Calculated properties

| compound | space group | system | theory | remark | result |
|---|---|---|---|---|---|
| Y2AsTe | R3m | at the lattice parameters of Sc2AsTe | r2SCAN | - | mean NN distance 2.779 angstrom; ⟨d⟩ from the Y site to its 6 NNs 2.852 angstrom |
| Ag2In2Te3S | C2 | - | r2SCAN+SOC | The undoped crystal's own electrons and holes change the coefficient by 10 μV/K or more up to 10¹⁸ per cm³ at 600 K and up to 10¹⁹ at 900 K, and the second set's often at heavier doping and lower temperature too. Those values, of which some even have their sign reversed, hang on the gap, and on giving electrons and holes the same relaxation time. r2SCAN usually makes a gap too narrow. HSE06 gives these bands a gap of 0.94 eV | intrinsic Seebeck coefficient at room temperature -616 μV K⁻¹; intrinsic Seebeck coefficient at 600 K -333 μV K⁻¹; intrinsic Seebeck coefficient at 900 K -229 μV K⁻¹ |
| SrYIn | Pnma | - | r2SCAN | - | elastic modulus c11 45.1 GPa; elastic modulus c12 23.5 GPa; elastic modulus c13 25.1 GPa; elastic modulus c22 66.3 GPa; elastic modulus c23 32.4 GPa; elastic modulus c33 53.9 GPa |
| SrHfCu4Al2 | P-6m2 | - | r2SCAN | - | net μ_spin (SOC) 0.47 μB per formula unit |
| rutile-type RuO2 (100) grown on cubic Bi2Sn2O7 (110) | - | - | r2SCAN+rVV10 | - | closest atomic contact across the interface 1.98 angstrom; interface dipole potential step ΔV 0.73 eV |
| B1 yttrium nitride | - | - | MACE-MPA-0+D3(BJ) (machine-learned potential) | without LO-TO splitting | highest-frequency Γ mode without LO–TO splitting 220 cm-1 |
| Ba2NiP2 | C2/m | - | r2SCAN+rVV10 | metallic, and in good metals electrons carry most of the heat | B/G ratio 1.75; longitudinal sound velocity 4.37 km s⁻¹; v_t 2.49 km s⁻¹; average acoustic velocity 2.77 km s⁻¹; Θ_D 282 K; κ_L,min 0.61 W m⁻¹ K⁻¹ |
| NbNiS2 | P2_1/c | - | r2SCAN+rVV10 | - | mean Bader effective charge Q_B of Ni 0.21 e; mean Bader effective charge Q_B of Nb 1.52 e; mean Bader effective charge Q_B of S -0.86 e |
| gamma-trititanium pentoxide | C2/c | Bi incorporated on the Ti sublattice (BiTi) (site 1 of 2), substitution level 1/12 | PBEsol+DMFT | - | maximum dynamically screened moment of a d shell in the paramagnetic state 0.350 Bohr magnetons; largest equal-time local magnetic moment of any d shell 1.312 Bohr magnetons |
| VMnIrRh | Pmmm | - | r2SCAN | doubtful | mean atomic volume 13.6 A^3/atom |
| Hf2VPd4As4 | Pm | - | r2SCAN | - | orbital-resolved DOS at E_F for Hf 5d (eV⁻¹ per Hf atom) 0.28; orbital-resolved DOS at E_F for V 3d (eV⁻¹ per V atom) 1.06; orbital-resolved DOS at E_F for Pd 4d (eV⁻¹ per Pd atom) 0.17; orbital-resolved DOS at E_F for As 4s (eV⁻¹ per As atom) 0.011; orbital-resolved DOS at E_F for As 4p (eV⁻¹ per As atom) 0.15 |
| BaWF6 | Fm-3m | - | PET-MAD-S 1.6 (machine-learned potential) | - | lowest zone-center optical phonon frequency (negative if imaginary) 58.19 cm-1 |
| MnFe6Al3 | P2_1/m | - | r2SCAN | - | bulk modulus 131 GPa |
| Na2NdSmS4 | P2/m | - | r2SCAN | 4f levels left out | energy above the convex hull 1 meV atom⁻¹; mass density 4.04 g/cm3 |
| K3CeDy3Se8 | R-3m | - | r2SCAN+rVV10 shifted to the HSE06 gap | 4f levels left out | calculated blueshift of the absorption onset from the bandgap 0.42 eV; photon energy at which the direct absorption coefficient reaches 10 μm⁻¹ 2.58 eV; α at 589 nm (direct transitions only) 0.089 per μm; ideal PCE at 0.5 μm absorber thickness (direct transitions only) 13.6 % |
| copper(I) dicyanamide | Cmcm | - | rev-vdW-DF2 | - | calculated maximum gap around the Fermi energy 2.123 eV; calculated E_gap (HOMO-LUMO) 2.123 eV |